DFT results

Within r2SCAN+rVV10, AgIn3Sb2Te2 (space group No. 115) is found to have a r.m.s. amplitude of thermal vibration of Ag along the c-axis at T = 298 K of 0.194 Å, a u_rms of Ag perpendicular to c at 298 K of 0.183 Å, a r.m.s. amplitude of thermal vibration of In along the c-axis at T = 298 K of 0.134 Å, a u_rms of In perpendicular to c at 298 K of 0.129 Å, a r.m.s. amplitude of thermal vibration of Sb along the c-axis at T = 298 K of 0.123 Å and a u_rms of Sb perpendicular to c at 298 K of 0.119 Å.
Within DFT-r2SCAN, Sr2Sn(OH)8 (space group No. 14) is found to have an O a-axis RMS displacement at 298 K of 0.105 Å, a root mean square displacement (RMSD) of O along the crystallographic b axis at 298 K of 0.108 Å, a r.m.s. amplitude of thermal vibration of O along the c-axis at T = 298 K of 0.110 Å, a H a-axis RMS displacement at 298 K of 0.153 Å, a root mean square displacement (RMSD) of H along the crystallographic b axis at 298 K of 0.174 Å and a r.m.s. amplitude of thermal vibration of H along the c-axis at T = 298 K of 0.170 Å.